DFT results

Ba2Pt6GaP in R-3m by DFT-r2SCAN → principal component of the electric field gradient at the barium site -6.11 ×10²¹ V/m², Ba quadrupolar asymmetry parameter ηQ 0.00, magnitude of CQ(Ba) 34.8 MHz, frequency of the uppermost Ba NQR line 17.4 MHz, principal component of the electric field gradient at the gallium site -11.3 ×10²¹ V/m², Ga quadrupolar asymmetry parameter ηQ 0.00
Zr3Mn in Cmcm by DFT-r2SCAN → principal component of the electric field gradient at the manganese site 4.98 ×10²¹ V/m², Mn quadrupolar asymmetry parameter ηQ 0.09, magnitude of CQ(Mn) 39.8 MHz, frequency of the uppermost Mn NQR line 11.9 MHz
AcBeBrF4 in C2/m by DFT-r2SCAN → principal component of the electric field gradient at the beryllium site 0.24 ×10²¹ V/m², Be quadrupolar asymmetry parameter ηQ 0.75, magnitude of CQ(Be) 0.306 MHz, frequency of the uppermost Be NQR line 0.166 MHz, principal component of the electric field gradient at the actinium site 12.9 ×10²¹ V/m², Ac quadrupolar asymmetry parameter ηQ 0.73
C11H11IN2O2 in P-1 by r²SCAN+rVV10 → principal component of the electric field gradient at the iodine site 108 ×10²¹ V/m², I quadrupolar asymmetry parameter ηQ 0.06, magnitude of CQ(I) 1796 MHz, frequency of the uppermost I NQR line 538 MHz
Mg3ZnO4 in P4/mmm by DFT-r2SCAN → principal component of the electric field gradient at the zinc site -0.101 ×10²¹ V/m², Zn quadrupolar asymmetry parameter ηQ 0.00, magnitude of CQ(Zn) 0.298 MHz, frequency of the uppermost Zn NQR line 0.089 MHz
C19H13ClF2N2O2 in P-1 by r²SCAN+rVV10 → principal component of the electric field gradient at the chlorine site 34.5 ×10²¹ V/m², Cl quadrupolar asymmetry parameter ηQ 0.17, magnitude of CQ(Cl) 68.2 MHz, frequency of the uppermost Cl NQR line 34.2 MHz
Mg2Cu6As5 in I4/mmm by DFT-r2SCAN → principal component of the electric field gradient at the magnesium site 0.40 ×10²¹ V/m², Mg quadrupolar asymmetry parameter ηQ 0.00, magnitude of CQ(Mg) 1.92 MHz, frequency of the uppermost Mg NQR line 0.575 MHz
Nb3NiAl3Si2 in P-62m by DFT-r2SCAN → principal component of the electric field gradient at the niobium site 0.99 ×10²¹ V/m², Nb quadrupolar asymmetry parameter ηQ 0.30, magnitude of CQ(Nb) 7.69 MHz, frequency of the uppermost Nb NQR line 1.27 MHz, principal component of the electric field gradient at the nickel site 0.54 ×10²¹ V/m², Ni quadrupolar asymmetry parameter ηQ 0.00
Zr2Ni2Rh4B in I4/mmm by DFT-r2SCAN → principal component of the electric field gradient at the zirconium site -1.37 ×10²¹ V/m², Zr quadrupolar asymmetry parameter ηQ 0.00, magnitude of CQ(Zr) 5.81 MHz, frequency of the uppermost Zr NQR line 1.74 MHz, principal component of the electric field gradient at the nickel site 0.59 ×10²¹ V/m², Ni quadrupolar asymmetry parameter ηQ 0.00
Fe2Rh4Ir3 in C2/m by DFT-r2SCAN → principal component of the electric field gradient at the iron site -0.32 ×10²¹ V/m²
CsYBeF6 in P21/m by DFT-r2SCAN → principal component of the electric field gradient at the cesium site 2.23 ×10²¹ V/m², Cs quadrupolar asymmetry parameter ηQ 0.29, magnitude of CQ(Cs) 0.185 MHz, frequency of the uppermost Cs NQR line 0.039 MHz, principal component of the electric field gradient at the yttrium site -3.72 ×10²¹ V/m², Y quadrupolar asymmetry parameter ηQ 0.86
NaLaFeWO6 in P21 by r²SCAN+U → principal component of the electric field gradient at the sodium site -0.62 ×10²¹ V/m², Na quadrupolar asymmetry parameter ηQ 0.52, magnitude of CQ(Na) 1.55 MHz, frequency of the uppermost Na NQR line 0.809 MHz, principal component of the electric field gradient at the lanthanum site -11.5 ×10²¹ V/m², La quadrupolar asymmetry parameter ηQ 0.18